Na–BAs(110) interface by r²SCAN → interfacial energy per unit area (γ_int) -0.144 J/m²
V4As3 on CdSe(0001) by r²SCAN → interfacial energy per unit area (γ_int) 0.74 J/m²
Hf–In2AsP(110) interface by r²SCAN → interfacial energy per unit area (γ_int) -1.61 J/m²
NiB on 3C-SiC(001) by r²SCAN → interfacial energy per unit area (γ_int) 1.11 J/m²
PtAl2–Ge(111) interface by r²SCAN → interfacial energy per unit area (γ_int) 0.61 J/m²
TiAl3–GaN(000-1) interface by r²SCAN → interfacial energy per unit area (γ_int) -1.17 J/m²
Cr3Ga on AlN(000-1) by r²SCAN → interfacial energy per unit area (γ_int) 2.72 J/m²
NbIr–AlGaN2(0001) interface by r²SCAN → interfacial energy per unit area (γ_int) 1.17 J/m²
V–BP(110) interface by r²SCAN → interfacial energy per unit area (γ_int) 0.77 J/m²
La–AlSb(110) interface by r²SCAN → interfacial energy per unit area (γ_int) -2.87 J/m²
TiSi–ZnTe(110) interface by r²SCAN → interfacial energy per unit area (γ_int) 0.940 J/m²
ScNi2Ga–GaN(000-1) interface by r²SCAN → interfacial energy per unit area (γ_int) 0.32 J/m²